DFT results

CsNiUSe<sub>3</sub> in Cmcm was studied in r2SCAN+rVV10, where its distance to the convex hull equals 0.0 meV/atom, its E<sub>coh</sub> equals 4.60 eV/atom, its density of states at the Fermi energy equals 0.32 per eV per atom, its γ<sub>bare</sub> equals 4.56 mJ/(mol K²), its calculated density equals 6.54 g/cm3 and its formation enthalpy with spin-orbit coupling equals -1.299 eV/atom.

Within DFT (r2SCAN), Sc<sub>6</sub>RuP<sub>2</sub> in P-62m is found to have a distance to the convex hull of 56 meV/atom, an E<sub>coh</sub> of 5.04 eV/atom, a density of states at the Fermi energy of 0.73 per eV per atom, a γ<sub>bare</sub> of 15.39 mJ/(mol K²) and a calculated density of 4.14 g/cm3.

Within DFT (r2SCAN), CsCl-type TbCd is found to have a distance to the convex hull of 0.0 meV/atom, a density of states at the Fermi energy of 1.09 per eV per atom, a γ<sub>bare</sub> of 5.12 mJ/(mol K²), a calculated density of 8.63 g/cm3 and a total magnetic moment without the 4f contribution of 0.11 μB per formula unit.

Within DFT (r2SCAN), LaIr<sub>6</sub>Ge<sub>3</sub>Si in P-6m2 is found to have a distance to the convex hull of 0.0 meV/atom, an E<sub>coh</sub> of 6.39 eV/atom, a density of states at the Fermi energy of 0.33 per eV per atom, a γ<sub>bare</sub> of 8.6 mJ/(mol K²), a calculated density of 14.78 g/cm3 and a formation enthalpy with spin-orbit coupling of -0.640 eV/atom.

Ti<sub>2</sub>MoPd in Fm-3m was studied in DFT (r2SCAN), where its distance to the convex hull equals 33 meV/atom, its E<sub>coh</sub> equals 5.17 eV/atom, its density of states at the Fermi energy equals 0.43 per eV per atom, its γ<sub>bare</sub> equals 4.04 mJ/(mol K²) and its calculated density equals 8.05 g/cm3.

Au<sub>3</sub>Ga<sub>2</sub>Sn in Pmma was studied in DFT (r2SCAN), where its distance to the convex hull equals 77 meV/atom, its E<sub>coh</sub> equals 3.31 eV/atom, its density of states at the Fermi energy equals 0.31 per eV per atom, its γ<sub>bare</sub> equals 4.38 mJ/(mol K²), its calculated density equals 11.48 g/cm3 and its formation enthalpy with spin-orbit coupling equals -0.121 eV/atom.

Within r2SCAN+rVV10, BaTl<sub>2</sub>Sb in P4mm is found to have a distance to the convex hull of 0.0 meV/atom, an E<sub>coh</sub> of 3.05 eV/atom, a density of states at the Fermi energy of 0.25 per eV per atom, a γ<sub>bare</sub> of 2.40 mJ/(mol K²), a calculated density of 8.11 g/cm3 and a formation enthalpy with spin-orbit coupling of -0.621 eV/atom.

MnPdAuAl in F-43m was studied in DFT (r2SCAN), where its distance to the convex hull equals 87 meV/atom, its E<sub>coh</sub> equals 4.13 eV/atom, its density of states at the Fermi energy equals 0.36 per eV per atom, its γ<sub>bare</sub> equals 3.40 mJ/(mol K²), its calculated density equals 10.45 g/cm3 and its formation enthalpy with spin-orbit coupling equals -0.561 eV/atom.

Within DFT (r2SCAN), Ba<sub>2</sub>PtZn<sub>6</sub>Al in R-3m is found to have a distance to the convex hull of 89 meV/atom, an E<sub>coh</sub> of 2.58 eV/atom, a density of states at the Fermi energy of 0.43 per eV per atom, a γ<sub>bare</sub> of 10.1 mJ/(mol K²), a calculated density of 6.55 g/cm3 and a formation enthalpy with spin-orbit coupling of -0.363 eV/atom.

Within DFT (r2SCAN), Sr<sub>2</sub>Pd<sub>6</sub>GaAs in R-3m is found to have a distance to the convex hull of 68 meV/atom, an E<sub>coh</sub> of 4.07 eV/atom, a density of states at the Fermi energy of 0.11 per eV per atom, a γ<sub>bare</sub> of 2.6 mJ/(mol K²) and a calculated density of 7.53 g/cm3.

SrPtSn2Si in I4mm was studied in DFT (r2SCAN), where its distance to the convex hull equals 44 meV/atom, its E<sub>coh</sub> equals 4.37 eV/atom, its density of states at the Fermi energy equals 0.27 per eV per atom, its γ<sub>bare</sub> equals 3.15 mJ/(mol K²), its calculated density equals 7.78 g/cm3 and its formation enthalpy with spin-orbit coupling equals -0.629 eV/atom.

Within r2SCAN+rVV10, Ag<sub>2</sub>GaSnTe<sub>4</sub> in Fmm2 is found to have a distance to the convex hull of 85 meV/atom, an E<sub>coh</sub> of 3.03 eV/atom, a density of states at the Fermi energy of 0.24 per eV per atom, a γ<sub>bare</sub> of 4.48 mJ/(mol K²), a calculated density of 5.86 g/cm3 and a formation enthalpy with spin-orbit coupling of -0.164 eV/atom.

Within DFT (r2SCAN), Zr3CN2 in C2/c is found to have a distance to the convex hull of 0.0 meV/atom, an E<sub>coh</sub> of 7.39 eV/atom, a density of states at the Fermi energy of 0.27 per eV per atom, a γ<sub>bare</sub> of 3.84 mJ/(mol K²) and a calculated density of 7.00 g/cm3.

La<sub>8</sub>NiIr<sub>5</sub> in I-4 was studied in DFT (r2SCAN), where its distance to the convex hull equals 12 meV/atom, its E<sub>coh</sub> equals 5.81 eV/atom, its density of states at the Fermi energy equals 0.52 per eV per atom, its γ<sub>bare</sub> equals 17.4 mJ/(mol K²), its calculated density equals 9.76 g/cm3 and its formation enthalpy with spin-orbit coupling equals -0.648 eV/atom.

Within DFT (r2SCAN), Ti<sub>6</sub>C<sub>5</sub>F in C2/m is found to have a distance to the convex hull of 11 meV/atom, an E<sub>coh</sub> of 6.86 eV/atom, a density of states at the Fermi energy of 0.32 per eV per atom, a γ<sub>bare</sub> of 9.1 mJ/(mol K²) and a calculated density of 4.87 g/cm3.

Within DFT (r2SCAN), V<sub>14</sub>Al in P4<sub>2</sub>/mnm is found to have a distance to the convex hull of 70 meV/atom, an E<sub>coh</sub> of 4.60 eV/atom, a density of states at the Fermi energy of 1.01 per eV per atom, a γ<sub>bare</sub> of 35.7 mJ/(mol K²) and a calculated density of 5.97 g/cm3.

Ba<sub>2</sub>RhAs in Amm2 was studied in r2SCAN+rVV10, where its distance to the convex hull equals 73 meV/atom, its E<sub>coh</sub> equals 4.17 eV/atom, its density of states at the Fermi energy equals 0.17 per eV per atom, its γ<sub>bare</sub> equals 1.56 mJ/(mol K²) and its calculated density equals 6.30 g/cm3.

Within DFT (r2SCAN), Ti<sub>6</sub>ZnBi in P-6m2 is found to have a distance to the convex hull of 57 meV/atom, an E<sub>coh</sub> of 4.09 eV/atom, a density of states at the Fermi energy of 0.60 per eV per atom, a γ<sub>bare</sub> of 11.36 mJ/(mol K²), a calculated density of 6.61 g/cm3 and a formation enthalpy with spin-orbit coupling of -0.089 eV/atom.

Within DFT (r2SCAN), La<sub>8</sub>IrGa<sub>3</sub> in P6<sub>3</sub>mc is found to have a distance to the convex hull of 0.0 meV/atom, an E<sub>coh</sub> of 4.48 eV/atom, a density of states at the Fermi energy of 0.53 per eV per atom, a γ<sub>bare</sub> of 15.1 mJ/(mol K²), a calculated density of 6.93 g/cm3 and a formation enthalpy with spin-orbit coupling of -0.555 eV/atom.

ScMgPt2 in Fm-3m was studied in DFT (r2SCAN), where its distance to the convex hull equals 13 meV/atom, its E<sub>coh</sub> equals 5.40 eV/atom, its density of states at the Fermi energy equals 0.48 per eV per atom, its γ<sub>bare</sub> equals 4.52 mJ/(mol K²), its calculated density equals 11.45 g/cm3 and its formation enthalpy with spin-orbit coupling equals -1.093 eV/atom.

LaCo<sub>3</sub>B<sub>2</sub> in P6/mmm was studied in DFT (r2SCAN), where its distance to the convex hull equals 92 meV/atom, its E<sub>coh</sub> equals 5.35 eV/atom, its density of states at the Fermi energy equals 0.33 per eV per atom, its γ<sub>bare</sub> equals 4.68 mJ/(mol K²) and its calculated density equals 8.19 g/cm3.

HfZrBiAs in P6<sub>3</sub>mc was studied in DFT (r2SCAN), where its distance to the convex hull equals 0.0 meV/atom, its E<sub>coh</sub> equals 5.15 eV/atom, its density of states at the Fermi energy equals 0.26 per eV per atom, its γ<sub>bare</sub> equals 2.44 mJ/(mol K²), its calculated density equals 10.09 g/cm3 and its formation enthalpy with spin-orbit coupling equals -0.841 eV/atom.

Ti<sub>5</sub>B<sub>2</sub>Te in I4/mcm was studied in DFT (r2SCAN), where its distance to the convex hull equals 47 meV/atom, its E<sub>coh</sub> equals 5.38 eV/atom, its density of states at the Fermi energy equals 0.93 per eV per atom, its γ<sub>bare</sub> equals 17.44 mJ/(mol K²), its calculated density equals 5.61 g/cm3 and its formation enthalpy with spin-orbit coupling equals -0.617 eV/atom.

Within DFT (r2SCAN), CaNi<sub>2</sub>Ga<sub>9</sub> in P6/mmm is found to have a distance to the convex hull of 93 meV/atom, an E<sub>coh</sub> of 3.35 eV/atom, a density of states at the Fermi energy of 0.36 per eV per atom, a γ<sub>bare</sub> of 10.2 mJ/(mol K²) and a calculated density of 6.35 g/cm3.